Computed values

Crystal  Symmetry  System  Functional  Remark  Result  observed
monoclinic hafnium molybdenum oxide HfMoO₄  C2/m, monoclinic  -  r²SCAN+U  -  size of the spin moment per molybdenum atom with spin-orbit interaction included 1.15 Bohr magnetons  -
Zn3B7O13F  R3c  at 600 K  r2SCAN  -  cubic anharmonic force as a percentage of the harmonic force at classical thermal displacements 16; percentage share of four-phonon interactions in the scattering of heat-conducting phonons 10; coherences' conductivity κ_C as a percentage of total lattice thermal conductivity 33  -
monoclinic yttrium scandium nitride YSc₄N₅  C2/m, monoclinic  -  MACE-MPA-0 (machine-learned potential)  -  bulk modulus B_0 179 GPa  -
monoclinic Tm-Cu-Sn compound Tm₃Cu₄Sn₄  C2/m, monoclinic  -  r2SCAN  -  occupation n_5p per Sn atom 3.2; Sn 5p-band center vs. E_F (occupied states) -2.93 eV  -
trigonal HfPt₂S₅Se  P3m1, trigonal  -  HSE06+D3(BJ)  -  calculated minimum direct band gap 1.352 eV  -
rhombohedral K₂Zr(BO₃)₂  R3̄m, rhombohedral  Ba incorporated on the K sublattice (Ba_{K})  r²SCAN with HSE06 band edges  further charges may be stable  (+1/0) donor level above the valence band 4.41 eV; (+1/0) donor level below the conduction band 0.89 eV  -
monoclinic neptunium tin fluoride NpSn₂F₈  C2/m, monoclinic  -  r²SCAN+rVV10  -  distance to the convex hull 51 meV atom⁻¹; E_coh 4.85 eV per atom; calculated density 6.65 g/cm3; SOC-corrected formation energy -3.118 eV per atom  -
orthorhombic iron titanium oxide FeTiO₃  Cmcm, orthorhombic  -  r²SCAN+U  -  distance to the convex hull 76 meV atom⁻¹; calculated density 3.41 g/cm3  FeTiO3 (ilmenite, R-3): density 4.7 g/cm³ (from specific gravity)
tetragonal ordered Ta₀.₅Nb₂.₅Ir  P4̄m2, tetragonal  neutral Nb vacancy (V_{Nb}) (site 1 of 2), supercell of 32 atoms  SOGGA  -  density of states N(E) averaged over approximately E_F ± 0.4 eV 0.756 states/eV per atom  -
trigonal BeCd₂Se₂Te  P3m1, trigonal  -  PBEsol  -  calculated minimum direct band gap 0.929 eV  -
monoclinic KRbTiF₄Cl₂  Cm, monoclinic  -  HSE06  -  formation energy per atom -2.91 eV per atom  -
cubic Bi₄Si₃O₁₂(110) deposited on cubic ZrO₂(110)  -  -  r²SCAN+rVV10 with HSE06 band edges  -  ΔE_v (Bi₄Si₃O₁₂ relative to ZrO₂) 0.613 eV; ΔE_c (Bi₄Si₃O₁₂ relative to ZrO₂) 0.453 eV  -